Calculated properties

Formula & Symmetry & Case & Theory & Remark & Result \\
\hline
Hg$_{2}$AgAsO$_{4}$ & Pbam, #55 & - & r2SCAN meta-GGA & - & distance between the nearest arsenic and oxygen atoms 1.69 Å; distance between the nearest mercury and oxygen atoms 2.27 Å; distance between the nearest silver and oxygen atoms 2.30 Å \\
gold vanadium telluride (AuVTe$_{4}$) & P2$_{1}$/c, #14 & - & r²SCAN+rVV10 & - & ρλ along the worst axis 112 ×10⁻¹⁶ Ω m²; degree of transport spin polarisation -27 % \\
CrSnTe3 & P21/m & - & r²SCAN+rVV10 & - & elastic stiffness constant C$_{46}$ -1.3 GPa \\
SbH$_{3}$SO$_{4}$F$_{6}$ & P$\bar{1}$, #2 & - & r²SCAN+rVV10 & - & elastic stiffness constant C$_{11}$ 33.2 GPa; elastic stiffness constant C$_{12}$ 10.0 GPa; elastic stiffness constant C$_{13}$ 4.8 GPa; elastic stiffness constant C$_{22}$ 32.4 GPa; elastic stiffness constant C$_{23}$ 3.9 GPa; elastic stiffness constant C$_{33}$ 36.1 GPa \\
BSiPN$_{4}$ & R3, #146 & +1.5% biaxial strain in the (10-10) plane & r2SCAN meta-GGA & - & cell parameter along the c axis 13.76 Å; crystal density 2.491 g cm⁻³; ⟨d$_{NN}$⟩ 1.503 Å; shortest B nearest-neighbour distance 1.448 Å; maximum first-shell bond length around boron 1.461 Å; (10$\bar{1}$0) out-of-plane strain -0.688 % \\
Rh-Cu compound RhCu$_{7}$ & P$\bar{6}$m2, #187 & - & GFN1-xTB (tight binding) & without LO-TO splitting & maximum zone-center phonon frequency (no LO-TO splitting) 226 cm^-1 \\
lanthanum magnesium silicide (LaMg$_{6}$Si$_{2}$) & P4/mmm, #123 & - & r2SCAN meta-GGA & - & ρλ along the worst axis 28.0 ×10⁻¹⁶ Ω m² \\
Sr-Ni-Ir compound SrNi$_{2}$Ir$_{3}$ & P6/mmm, #191 & - & r2SCAN meta-GGA & - & wavelength of the dip in reflectivity 650 nm; reflectance at the local minimum of the reflection spectrum 65 % \\
cesium silver calcium chloride (Cs$_{2}$AgCaCl$_{6}$) & P4/mmm, #123 & - & r²SCAN+rVV10 & - & average volume per atom 28.9 Å^3/atom \\
Co-Ti-Sn compound Co$_{2}$TiSn & P6$_{3}$/mmc, #194 & - & r2SCAN meta-GGA & - & imaginary part of the interband dielectric function at 3 eV 22; imaginary part of the interband dielectric function at 5 eV 8.9 \\
Rb3Ga2F9 & P63/mmc & - & r2SCAN meta-GGA & - & V$_{zz}$ at the Ga nucleus 2.43 ×10²¹ V/m²; asymmetry parameter η of the Ga EFG tensor 0.00; absolute value of eQV_zz/h at the gallium nucleus 10.1 MHz; highest nuclear quadrupole resonance frequency of gallium 5.03 MHz \\
Mg6Pd7Al16 & Fm-3m & - & r2SCAN meta-GGA & - & imaginary part of the interband dielectric function at 0.5 eV 89; imaginary part of the interband dielectric function at 0.75 eV 45; imaginary part of the interband dielectric function at 1 eV 45; imaginary part of the interband dielectric function at 1.25 eV 47; imaginary part of the interband dielectric function at 1.5 eV 43; imaginary part of the interband dielectric function at 2 eV 22 \\
yttrium copper platinum oxide (YCu$_{3}$Pt$_{4}$O$_{12}$) & Im$\bar{3}$, #204 & - & r²SCAN+U & - & formation energy from the elements -1.09 eV atom⁻¹ \\
titanium tungsten nitride (Ti$_{3}$WN$_{6}$) & Ia$\bar{3}$, #206 & - & HSE06 hybrid DFT & - & theoretical VBM–CBM gap 1.55 eV \\
Sn7Si & I-42m & - & r2SCAN meta-GGA & - & formation energy from the elements 0.22 eV atom⁻¹ \\
La2ScRhO6 & P21/c & (10-1) surface, ending in 2 O over O & r2SCAN meta-GGA & - & energy separation of unfilled surface states below the conduction-band bottom 1.07 eV; direction-averaged surface stress (tensile positive) 0.8 N/m \\